{"compound": "β-Ga2O3", "space_group": "C2/m", "system": "Co on Ga's site, site 4i at 0.34 0 0.19", "method": "r2SCAN with HSE06 band edges", "emission width at 300 K (electron capture at charge +1) [eV]": 0.55}
{"compound": "antimony trisulfide", "space_group": "P21/c", "system": "+1.6% isotropic strain within the (010) plane", "method": "rVV10", "lowest optical phonon at the zone centre (negative if imaginary) [cm⁻¹]": 26.52}
{"compound": "Ta2Mo3", "space_group": "I4/mmm", "system": "vanadium-for-Mo substitution (14-fold site), sublattice concentration 1/15", "method": "HISS", "density of states within about 0.4 eV of the Fermi level [states/eV per atom]": 0.549}
{"compound": "Mg3Au4In7", "space_group": "C2/m", "method": "DFT-r2SCAN", "absorption of a small sphere in water (400 to 700 nm) [μm²/μm³]": 8.1, "absorption of a small sphere in water (700 to 1350 nm) [μm²/μm³]": 2.0}
{"compound": "Zn2SeS", "space_group": "P3m1", "system": "F on S's site", "method": "DFT-HSE06", "transition level above valence band (+1/-1) [eV]": 2.11, "transition level below conduction band (+1/-1) [eV]": 0.55}
{"compound": "MnSiN2", "space_group": "Pna21", "method": "r2SCAN shifted to the HSE06 gap", "onset of direct absorption at 1 per μm [eV]": 4.37, "computed onset above band gap [eV]": 0.49, "onset of direct absorption at 10 per μm [eV]": 4.61, "direct absorption at 589 nm [per μm]": 0.00, "efficiency of an ideal solar cell 0.5 μm thick by direct absorption [%]": 0.0}
{"compound": "D88 Ti5Si3 (10-10) deposited on cubic YMg (100)", "method": "r2SCAN+rVV10", "work of separation [J/m²]": 2.86, "shortest distance across [Å]": 2.82, "contact potential [eV]": 0.652}
{"compound": "Zr2TaFe6", "space_group": "R-3m", "method": "r2SCAN+DMFT at 600 K with a fixed double counting, paramagnetic", "paramagnet's gap by DMFT [eV]": 0.0}
{"compound": "indium disilicate", "space_group": "C2/m", "method": "DFT-r2SCAN", "gap slope with pressure [meV/GPa]": 46.7, "computed gap slope with log volume [eV]": -7.86, "computed least direct gap slope with log volume [eV]": -7.86, "hydrostatic bulk modulus [GPa]": 168}
{"compound": "PtAgAu2", "space_group": "P4/mmm", "method": "DFT-r2SCAN", "states at the Fermi level per eV per atom of its element (Pt 5d)": 0.56, "states at the Fermi level per eV per atom of its element (Ag 4d)": 0.038, "states at the Fermi level per eV per atom of its element (Au 5d)": 0.14}
{"compound": "Ti2Fe3Sn", "space_group": "P63/mmc", "method": "DFT-r2SCAN", "states at Fermi level with spin-orbit coupling [per eV per atom]": 0.47}
{"compound": "RuSi2", "space_group": "Cmce", "method": "DFT-r2SCAN", "elastic constant (C44) [GPa]": 115, "elastic constant (C55) [GPa]": 130, "elastic constant (C66) [GPa]": 139}